First-principles data

## ordered Mg0.5Zn0.5Hf (P4mm)
r²SCAN results
cell volume V (4 atoms): 79.82 Å³

## RbAg3Te2 (rubidium silver telluride) (P-3m1)
HSE results
cell volume V (6 atoms): 230.3 Å³

## C14H18MgO6 (P21/c)
r2SCAN+rVV10 results
cell volume V (78 atoms): 671.6 Å³

## CeNb6Cl18 (cerium niobium chloride) (R-3)
r2SCAN+U results
cell volume V (hexagonal axes): 2029 Å³
number of formula units Z: 3
volume per atom: 27.05 Å³

## In3GaSe3S (Cm)
DFT-LDA results
cell volume V: 420.6 Å³
number of formula units Z: 2

## τ-MnAl (P4/mmm)
GGA-PBEsol results
cell volume V (Z = 1): 25.53 Å³

## YBeF5 (C2/c)
r²SCAN results
cell volume V: 429.0 Å³
number of formula units Z: 4

## perovskite CaSnO3
optB86b-vdW results
cell volume V (Z = 4): 250.0 Å³

## CaLu2O4 (calcium lutetium oxide) (Fd-3m)
SevenNet-0 (machine-learned potential) results
cell volume V (Z = 8): 843.3 Å³

## GeBiSb3Te7 (P3m1)
rev-vdW-DF2 results
cell volume V (12 atoms): 384.5 Å³

## MoW2S9 (molybdenum tungsten sulfide) (Cmmm)
r²SCAN results
cell volume V: 663.6 Å³
number of atoms in the cell: 24

## intermetallic BiPd (Pm-3m)
r²SCAN results
cell volume V: 42.46 Å³
number of atoms in the cell: 2

## intermetallic NaSn5 (Pmmm)
r²SCAN results
cell volume V (Z = 1): 161.0 Å³
volume per atom: 26.84 Å³

## intermetallic MgZr2Au3 (P4/mmm)
HSE results
cell volume V: 113.7 Å³
number of atoms in the cell: 6

## Pt5S4 (platinum sulfide) (P21/c)
PET-OMAD-S (machine-learned potential) results
cell volume V (Z = 2): 295.8 Å³

## Sc4GaC2Bi (P-6m2)
GGA-PBEsol results
cell volume V (8 atoms): 140.4 Å³
volume per atom: 17.55 Å³